DFT results

Q: What does DFT (r2SCAN) give for La2Ni5Si4 (Fmmm, orthorhombic)?
A: The imaginary part of the interband dielectric function at 0.5 eV is 59, the imaginary part of the interband dielectric function at 0.75 eV is 28, the imaginary part of the interband dielectric function at 1 eV is 22, the imaginary part of the interband dielectric function at 1.25 eV is 14, the imaginary part of the interband dielectric function at 1.5 eV is 12 and the imaginary part of the interband dielectric function at 2 eV is 12.